When La10Ge3Te3 in P-62m is calculated with r2SCAN, the hull distance is 79 meV/atom, the crystal binding energy relative to isolated atoms is 4.68 eV per atom, the density of states at the Fermi level is 0.69 per eV per atom, the bare Sommerfeld coefficient is 25.9 mJ/(mol K²), the mass density is 6.58 g/cm^3 and the ΔE_f with SOC is -1.069 eV per atom.

We ran r2SCAN on the Co-Pt-Al compound Co3PtAl4 in P4/mmm and found that its hull distance is 2 meV/atom, its crystal binding energy relative to isolated atoms is 4.96 eV per atom, its density of states at the Fermi level is 0.22 per eV per atom, its bare Sommerfeld coefficient is 4.16 mJ/(mol K²), its mass density is 8.10 g/cm^3 and its ΔE_f with SOC is -0.673 eV per atom.

When the Hf-Ti-Zn compound Hf3TiZn8 in P3m1 is calculated with r2SCAN, the hull distance is 0.0 meV/atom, the crystal binding energy relative to isolated atoms is 3.25 eV per atom, the density of states at the Fermi level is 0.34 per eV per atom, the bare Sommerfeld coefficient is 9.5 mJ/(mol K²), the mass density is 9.69 g/cm^3 and the ΔE_f with SOC is -0.290 eV per atom.

When La2PdGe3 (lanthanum palladium germanide) in Pmm2 is calculated with r2SCAN, the hull distance is 27 meV/atom, the crystal binding energy relative to isolated atoms is 4.89 eV per atom, the density of states at the Fermi level is 0.32 per eV per atom, the bare Sommerfeld coefficient is 4.44 mJ/(mol K²) and the mass density is 7.16 g/cm^3.

We ran r2SCAN on V4CSe5 in C2/m and found that its hull distance is 181 meV/atom, its crystal binding energy relative to isolated atoms is 4.66 eV per atom, its density of states at the Fermi level is 0.25 per eV per atom, its bare Sommerfeld coefficient is 5.9 mJ/(mol K²) and its mass density is 5.66 g/cm^3.

We ran r2SCAN on Ca3Zn3Si (calcium zinc silicide) in C2/m and found that its hull distance is 67 meV/atom, its crystal binding energy relative to isolated atoms is 2.54 eV per atom, its density of states at the Fermi level is 0.54 per eV per atom, its bare Sommerfeld coefficient is 8.89 mJ/(mol K²) and its mass density is 3.52 g/cm^3.

When the Y-Cu-Al compound Y5CuAl4 in P4/mmm is calculated with r2SCAN, the hull distance is 53 meV/atom, the crystal binding energy relative to isolated atoms is 4.27 eV per atom, the density of states at the Fermi level is 0.62 per eV per atom, the bare Sommerfeld coefficient is 14.6 mJ/(mol K²) and the mass density is 4.46 g/cm^3.

When Sr3Co2Ge7 in Cmmm is calculated with r2SCAN, the hull distance is 136 meV/atom, the crystal binding energy relative to isolated atoms is 3.81 eV per atom, the density of states at the Fermi level is 0.53 per eV per atom, the bare Sommerfeld coefficient is 14.9 mJ/(mol K²) and the mass density is 6.03 g/cm^3.

We ran r2SCAN on the Sr-In-Al compound Sr2InAl in Amm2 and found that its hull distance is 48 meV/atom, its crystal binding energy relative to isolated atoms is 2.77 eV per atom, its density of states at the Fermi level is 0.55 per eV per atom, its bare Sommerfeld coefficient is 5.16 mJ/(mol K²) and its mass density is 3.84 g/cm^3.

We ran r2SCAN on the La-Pd-Au-Zn compound La2Pd4AuZn3 in P-4m2 and found that its hull distance is 80 meV/atom, its crystal binding energy relative to isolated atoms is 3.88 eV per atom, its density of states at the Fermi level is 0.46 per eV per atom, its bare Sommerfeld coefficient is 10.8 mJ/(mol K²), its mass density is 9.29 g/cm^3 and its ΔE_f with SOC is -0.671 eV per atom.

When the Sc-Mg-Cu compound Sc4MgCu in P4/mmm is calculated with r2SCAN, the hull distance is 37 meV/atom, the crystal binding energy relative to isolated atoms is 3.70 eV per atom, the density of states at the Fermi level is 0.73 per eV per atom, the bare Sommerfeld coefficient is 10.26 mJ/(mol K²) and the mass density is 3.39 g/cm^3.

When the Co-Ru-Ir compound CoRuIr2 in P4/mmm is calculated with r2SCAN, the hull distance is 44 meV/atom, the crystal binding energy relative to isolated atoms is 6.31 eV per atom, the density of states at the Fermi level is 0.88 per eV per atom, the bare Sommerfeld coefficient is 8.28 mJ/(mol K²), the mass density is 17.04 g/cm^3 and the ΔE_f with SOC is 0.003 eV per atom.